Calculated properties

At the DFT-r2SCAN level, NbW3Mo4 in Pmmm shows an imaginary part of the interband dielectric function at 3 eV of 24 and an imaginary part of the interband dielectric function at 5 eV of 23.

According to DFT-r2SCAN, C14 W2Co3Si has an imaginary part of the interband dielectric function at 3 eV of 22 and an imaginary part of the interband dielectric function at 5 eV of 10.

At the DFT-r2SCAN level, La2Pd4Ge3Sb in P-4m2 shows an imaginary part of the interband dielectric function at 0.5 eV of 62, an imaginary part of the interband dielectric function at 0.75 eV of 39, an imaginary part of the interband dielectric function at 1 eV of 27, an imaginary part of the interband dielectric function at 1.25 eV of 20, an imaginary part of the interband dielectric function at 1.5 eV of 17 and an imaginary part of the interband dielectric function at 2 eV of 12.

At the DFT-r2SCAN level, SrCa2Ir in Cmcm shows an imaginary part of the interband dielectric function at 0.5 eV of 33, an imaginary part of the interband dielectric function at 0.75 eV of 22, an imaginary part of the interband dielectric function at 1 eV of 25, an imaginary part of the interband dielectric function at 1.25 eV of 22, an imaginary part of the interband dielectric function at 1.5 eV of 14 and an imaginary part of the interband dielectric function at 2 eV of 15.

According to r²SCAN+rVV10, Y3Te2S2 in C2/m has an imaginary part of the interband dielectric function at 3 eV of 4.9 and an imaginary part of the interband dielectric function at 5 eV of 7.1.

According to DFT-r2SCAN, CeCuGa3 in I4mm has an imaginary part of the interband dielectric function at 3 eV of 18 and an imaginary part of the interband dielectric function at 5 eV of 8.1.

At the DFT-r2SCAN level, Cd6RhO8 in Fm-3m shows an imaginary part of the interband dielectric function at 0.5 eV of 1.8, an imaginary part of the interband dielectric function at 0.75 eV of 0.45, an imaginary part of the interband dielectric function at 1 eV of 0.24, an imaginary part of the interband dielectric function at 1.25 eV of 1.4, an imaginary part of the interband dielectric function at 1.5 eV of 1.5 and an imaginary part of the interband dielectric function at 2 eV of 1.3.

According to DFT-r2SCAN, Ti3Co2In3 in P-62m has an imaginary part of the interband dielectric function at 3 eV of 17 and an imaginary part of the interband dielectric function at 5 eV of 10.

According to DFT-r2SCAN, ErAgPb in P-62m has an imaginary part of the interband dielectric function at 0.5 eV of 22, an imaginary part of the interband dielectric function at 0.75 eV of 18, an imaginary part of the interband dielectric function at 1 eV of 22, an imaginary part of the interband dielectric function at 1.25 eV of 26, an imaginary part of the interband dielectric function at 1.5 eV of 26 and an imaginary part of the interband dielectric function at 2 eV of 21.

According to DFT-r2SCAN, Ca2PdCu3Ge4 in P-4m2 has an imaginary part of the interband dielectric function at 3 eV of 7.2 and an imaginary part of the interband dielectric function at 5 eV of 7.8.

According to DFT-r2SCAN, W2Mn2Fe2GaAl in P-4m2 has an imaginary part of the interband dielectric function at 0.5 eV of 69, an imaginary part of the interband dielectric function at 0.75 eV of 50, an imaginary part of the interband dielectric function at 1 eV of 37, an imaginary part of the interband dielectric function at 1.25 eV of 33, an imaginary part of the interband dielectric function at 1.5 eV of 31 and an imaginary part of the interband dielectric function at 2 eV of 24.

According to DFT-r2SCAN, MgRuGa2 in P2_1/c has an imaginary part of the interband dielectric function at 0.5 eV of 71, an imaginary part of the interband dielectric function at 0.75 eV of 35, an imaginary part of the interband dielectric function at 1 eV of 26, an imaginary part of the interband dielectric function at 1.25 eV of 16, an imaginary part of the interband dielectric function at 1.5 eV of 16 and an imaginary part of the interband dielectric function at 2 eV of 19.

At the DFT-r2SCAN level, Ba2Sc2Sn2O in I4/mmm shows an imaginary part of the interband dielectric function at 0.5 eV of 15, an imaginary part of the interband dielectric function at 0.75 eV of 19, an imaginary part of the interband dielectric function at 1 eV of 15, an imaginary part of the interband dielectric function at 1.25 eV of 13, an imaginary part of the interband dielectric function at 1.5 eV of 15 and an imaginary part of the interband dielectric function at 2 eV of 9.5.

At the DFT-r2SCAN level, NiZrSe2 in P2/m shows an imaginary part of the interband dielectric function at 3 eV of 15 and an imaginary part of the interband dielectric function at 5 eV of 5.4.

At the DFT-r2SCAN level, Ti3AlC in Pm-3m shows an imaginary part of the interband dielectric function at 0.5 eV of 23, an imaginary part of the interband dielectric function at 0.75 eV of 23, an imaginary part of the interband dielectric function at 1 eV of 18, an imaginary part of the interband dielectric function at 1.25 eV of 16, an imaginary part of the interband dielectric function at 1.5 eV of 13 and an imaginary part of the interband dielectric function at 2 eV of 20.

At the DFT-r2SCAN level, TiAgZn4 in P6/mmm shows an imaginary part of the interband dielectric function at 3 eV of 15 and an imaginary part of the interband dielectric function at 5 eV of 9.2.

At the DFT-r2SCAN level, Ho7Au2Te2 in C2/m shows an imaginary part of the interband dielectric function at 0.5 eV of 38, an imaginary part of the interband dielectric function at 0.75 eV of 27, an imaginary part of the interband dielectric function at 1 eV of 24, an imaginary part of the interband dielectric function at 1.25 eV of 25, an imaginary part of the interband dielectric function at 1.5 eV of 20 and an imaginary part of the interband dielectric function at 2 eV of 13.

According to DFT-r2SCAN, Zr4Fe5Al in P4/mmm has an imaginary part of the interband dielectric function at 0.5 eV of 53, an imaginary part of the interband dielectric function at 0.75 eV of 50, an imaginary part of the interband dielectric function at 1 eV of 44, an imaginary part of the interband dielectric function at 1.25 eV of 37, an imaginary part of the interband dielectric function at 1.5 eV of 30 and an imaginary part of the interband dielectric function at 2 eV of 24.

At the DFT-r2SCAN level, IrPdAl2 in P4/mmm shows an imaginary part of the interband dielectric function at 0.5 eV of 36, an imaginary part of the interband dielectric function at 0.75 eV of 26, an imaginary part of the interband dielectric function at 1 eV of 11, an imaginary part of the interband dielectric function at 1.25 eV of 10, an imaginary part of the interband dielectric function at 1.5 eV of 10 and an imaginary part of the interband dielectric function at 2 eV of 13.

According to DFT-r2SCAN, Mg2Cu9In in R-3m has an imaginary part of the interband dielectric function at 0.5 eV of 123, an imaginary part of the interband dielectric function at 0.75 eV of 44, an imaginary part of the interband dielectric function at 1 eV of 25, an imaginary part of the interband dielectric function at 1.25 eV of 14, an imaginary part of the interband dielectric function at 1.5 eV of 7.6 and an imaginary part of the interband dielectric function at 2 eV of 7.7.

At the DFT-r2SCAN level, MgCuSi in Imm2 shows an imaginary part of the interband dielectric function at 0.5 eV of 14, an imaginary part of the interband dielectric function at 0.75 eV of 18, an imaginary part of the interband dielectric function at 1 eV of 15, an imaginary part of the interband dielectric function at 1.25 eV of 11, an imaginary part of the interband dielectric function at 1.5 eV of 15 and an imaginary part of the interband dielectric function at 2 eV of 22.

At the DFT-r2SCAN level, La2Cu4InGe3 in P-4m2 shows an imaginary part of the interband dielectric function at 0.5 eV of 60, an imaginary part of the interband dielectric function at 0.75 eV of 32, an imaginary part of the interband dielectric function at 1 eV of 19, an imaginary part of the interband dielectric function at 1.25 eV of 14, an imaginary part of the interband dielectric function at 1.5 eV of 15 and an imaginary part of the interband dielectric function at 2 eV of 18.

According to DFT-r2SCAN, MgSc2NbN4 in P2/m has an imaginary part of the interband dielectric function at 0.5 eV of 2.7, an imaginary part of the interband dielectric function at 0.75 eV of 0.66, an imaginary part of the interband dielectric function at 1 eV of 0.34, an imaginary part of the interband dielectric function at 1.25 eV of 0.24, an imaginary part of the interband dielectric function at 1.5 eV of 1.9 and an imaginary part of the interband dielectric function at 2 eV of 1.4.

According to r²SCAN+rVV10, La3PTe2 in C2/c has an imaginary part of the interband dielectric function at 3 eV of 4.9 and an imaginary part of the interband dielectric function at 5 eV of 8.8.